First-principles data

Q: What does r²SCAN with HSE06 band edges give for a Ba-site vacancy (v(Ba)) in BaV2O6 (barium metavanadate) (space group C222, #21) (on the 2a site, fractional coordinates 0, 0, 0) (remark: further charges may be stable)?
A: The E(+3/0) - E_VBM is 1.18 eV, the E_CBM - E(+3/0) is 3.16 eV, the E(0/-2) - E_VBM is 1.54 eV and the E_CBM - E(0/-2) is 2.80 eV.

Q: What does r2SCAN give for AgHg2BS4 (space group I-4, #82)?
A: The electron effective mass m* is 0.11 m₀.

Task: estimate the GFN1-xTB (tight binding) result for CaF2-type cobalt disilicide ((001) in-plane biaxial strain of +2%).
Answer: energy relative to the unstrained structure 5.589 meV/atom and ⟨σ∥⟩ (tension positive) 3.261 GPa

Task: estimate the r2SCAN result for the VSn2/Ge(110) contact.
Answer: interfacial energy 0.81 J m-2

Experiment gives TiO2 (phase not stated) a band gap of 3.0 eV (298 K).
Q: What does AM05 give for ramsdellite titanium dioxide (space group Pnma, #62)?
A: The calculated maximum gap around the Fermi energy is 2.516 eV and the calculated energy gap between occupied and unoccupied states is 2.516 eV.

Task: estimate the r²SCAN with HSE06 band edges result for substitutional F on the O site (F(O)) in Sr2MgTeO6 (space group C2/m, #12) (Wyckoff position 8j (0.02, 0.26, 0.28), chemical potential limit giving the lowest defect formation energy) (remark: further charges may be stable).
Answer: defect formation energy at mid-gap 0.68 eV

Task: estimate the r2SCAN result for AgIn2Ga5 (space group P21/m).
Answer: Ag 4d partial density of states at the Fermi level per eV per Ag atom 0.061, In 5s partial density of states at the Fermi level per eV per In atom 0.15, In 5p partial density of states at the Fermi level per eV per In atom 0.31, Ga 4s partial density of states at the Fermi level per eV per Ga atom 0.084 and Ga 4p partial density of states at the Fermi level per eV per Ga atom 0.33

Task: estimate the LDA result for Ti3Mo2Pt (space group P4/mmm).
Answer: DOS near EF (about ±0.2 eV) 0.962 states/eV per atom

Task: estimate the BEEF-vdW result for LiIr2AgO6 (space group R3).
Answer: DOS near EF (about ±0.2 eV) 0.651 states/eV per atom

Q: What does r²SCAN+rVV10 give for Cu2HgSiTe4 (space group Pmn21)?
A: The net magnetic moment μ is 0.00 μB per atom.

Task: estimate the r²SCAN with HSE06 band edges result for substitutional Nb on the W site (Nb(W)) in Li2W2O7 (lithium ditungstate) (space group P-1, #2) (crystallographic site 2i, (x, y, z) = (0.19, 0.95, 0.84)).
Answer: unpaired electron count at charge +2 1, unpaired electron count at charge +1 0.00, unpaired electron count at charge 0 1 and unpaired electron count at charge -1 0.00

Task: estimate the r2SCAN result for Sc2SnC MAX phase.
Answer: ρλ product along the least favorable axis 114 ×10⁻¹⁶ Ω m²

Q: What does r2SCAN give for CuAu3ZnGa (space group P21/m)?
A: The real part of the dielectric constant at a wavelength of 633 nm is -18 and the ε2 at 633 nm is 17.

Task: estimate the r²SCAN+U result for RbKPuF6 (space group P-31c, #163).
Answer: EFG tensor eigenvalue Vzz for Rb 3.20 ×10²¹ V/m², asymmetry parameter of the electric field gradient at Rb 0.13, Rb quadrupolar coupling constant CQ (absolute value) 10.3 MHz, highest pure quadrupole resonance frequency of rubidium 5.18 MHz, EFG tensor eigenvalue Vzz for K 1.76 ×10²¹ V/m² and asymmetry parameter of the electric field gradient at K 0.32

Task: estimate the r2SCAN result for apatite-type Cd5(PO4)3Cl.
Answer: 4d orbital population per Cd atom (occupied states) 10, occupied Cd 4d band centre relative to the VBM -6.48 eV, 3p orbital population per P atom (occupied states) 1.0, occupied P 3p band centre relative to the VBM -5.16 eV, 2p orbital population per O atom (occupied states) 5.1 and occupied O 2p band centre relative to the VBM -3.04 eV

Q: What does HSE06 give for SrBiO3 (space group R-3)?
A: The calculated VBM–CBM gap is 1.50 eV.